Calculated properties

crystal, space group, method, remark, result
CrAl3, I4/mmm, r²SCAN+rVV10, -, net magnetisation per formula unit 0.00 μ_B
Mg3NiO4, Cmmm, PBEsol+U, other calculations of this phase find no net moment, magnetic moment per formula unit 2.0 μB